HSE06 with r²SCAN's spin-orbit shift run on MgI2/GaS bilayer finished: theoretical E_g(bottom layer) = 3.30 eV, theoretical E_g(top layer) = 4.25 eV
HSE06 with r²SCAN's spin-orbit shift run on MoSeTe/MoTeSe bilayer finished: theoretical E_g(bottom layer) = 1.59 eV, theoretical E_g(top layer) = 1.59 eV